| crystal | symmetry | method | result |
|---|---|---|---|
| Ir₂PdSc₃Sn₃ | P-62m, No. 189 | r2SCAN | volume of the unit cell 168.6 Å³; number of formula units Z 1 |
| Ir₄Mg₃Zr | Im-3m, No. 229 | optB88-vdW | volume of the unit cell 252.5 Å³; number of atoms in the cell 16; volume per atom 15.78 Å³ |
| Y5ScGa2O2 | Amm2 | r2SCAN | volume of the unit cell 408.6 Å³; number of atoms in the cell 20 |
| Tl2CdSnSe4 | I-42m | revPBE+D3 | volume of the unit cell (Z = 2) 434.1 Å³ |
| BaVPO6 | P312 | r2SCAN | volume of the unit cell 116.0 Å³; number of atoms in the cell 9; volume per atom 12.88 Å³ |
| Cd₄MgS₃Te₂ | I-4m2, No. 119 | PBEsol | volume of the unit cell 560.0 Å³; number of atoms in the cell 20 |
| NaSr3IrO6 | R-3c | r2SCAN | volume of the unit cell (hexagonal axes, 66 atoms) 926.6 Å³; volume per atom 14.04 Å³ |
| AlBIr₂ | Cmcm, No. 63 | PET-OMat-S (machine-learned potential) | volume of the unit cell 198.2 Å³; number of formula units Z 4; volume per atom 12.39 Å³ |
| ScCo4Au | F-43m | r2SCAN | volume of the unit cell 319.4 Å³; number of formula units Z 4; volume per atom 13.31 Å³ |
| HfP₂Se₇ | P1, No. 1 | r2SCAN+rVV10 | volume of the unit cell 264.6 Å³; number of atoms in the cell 10 |
| C₂FeLi₂O₆ | P2₁/c, No. 14 | HSE06 | volume of the unit cell (22 atoms) 284.2 Å³; volume per atom 12.92 Å³ |
| barium trisulfide | Aea2, No. 41 | PET-OMAD-S (machine-learned potential) | volume of the unit cell (16 atoms) 437.7 Å³ |
| SrAu2Ge2 | I4/mmm | PBE | volume of the unit cell 221.5 Å³; number of formula units Z 2 |
| Al₃P₃S₃Tl₂ | Pmm2, No. 25 | N12 | volume of the unit cell 255.9 Å³; number of atoms in the cell 11 |
| BaGeMg₃N₄ | Cm, No. 8 | HSE06 | volume of the unit cell 244.3 Å³; number of formula units Z 2 |
| AgIn₂Nb | P4/mmm, No. 123 | PBEsol | volume of the unit cell (Z = 1) 75.48 Å³; volume per atom 18.87 Å³ |
| Se₃Te₅Y₄ | Fmm2, No. 42 | PBEsol | volume of the unit cell 1234 Å³; number of formula units Z 4 |
| ferroelectric orthorhombic zirconia | - | rigid-ion Morse (force field) | volume of the unit cell (Z = 4) 137.0 Å³ |
| CrN₄RuTi₂ | P-6m2, No. 187 | r2SCAN | volume of the unit cell 74.61 Å³; number of formula units Z 1 |
| Br₆NiTc | P-31m, No. 162 | r2SCAN+U+rVV10 | volume of the unit cell (Z = 1) 223.0 Å³; volume per atom 27.87 Å³ |
| In2GaAl2Sb5 | R3m | PET-MAD-S 1.6 (machine-learned potential) | volume of the unit cell (hexagonal axes) 946.1 Å³; number of formula units Z 3 |
| BrCl₂Gd | P2₁/m, No. 11 | r2SCAN+rVV10 | volume of the unit cell (Z = 2) 202.5 Å³ |
| AlCaLa₂N | P4/mmm, No. 123 | r2SCAN | volume of the unit cell 127.8 Å³; number of atoms in the cell 5 |
| Ge₃O₈Ti | P-43m, No. 215 | PBEsol | volume of the unit cell (Z = 1) 110.6 Å³ |
| AlTi₃V₂ | Cmmm, No. 65 | HSEsol | volume of the unit cell 179.4 Å³; number of formula units Z 2 |
| TlSb4F13 | I-4 | r2SCAN+rVV10 | volume of the unit cell 572.8 Å³; number of atoms in the cell 36 |
| Ni3Rh | Pm-3m | r2SCAN | volume of the unit cell 46.19 Å³; number of formula units Z 1 |
| AgCl₈Ni₃ | P2/m, No. 10 | r2SCAN+U | volume of the unit cell 263.5 Å³; number of atoms in the cell 12; volume per atom 21.96 Å³ |
| AlAs₂Ga₂P | I-4m2, No. 119 | PBE | volume of the unit cell (Z = 2) 272.2 Å³ |
| CuLaO₆RuSr | Pc, No. 7 | r2SCAN+U | volume of the unit cell 246.6 Å³; number of formula units Z 2 |
| Al₃CuNi₂ | Imma, No. 74 | HSE06 | volume of the unit cell 339.8 Å³; number of atoms in the cell 24; volume per atom 14.16 Å³ |
| silver | R-3m, No. 166 | PBEsol | volume of the unit cell (hexagonal axes) 149.8 Å³; number of atoms in the cell 9 |